First-principles data

crystal	space group	method	K [GPa]
Nb2 S4 Se2 Ta1	P3m1	r²SCAN+rVV10	34.5
Bi1 O14 P4 Ta1	P21/c	DFT (r2SCAN)	102
ordered Bi2Te0.5S2.5	C2/m	r²SCAN+rVV10	19.3
As1 Li1 Ra1	P63/mmc	r²SCAN+rVV10	37.0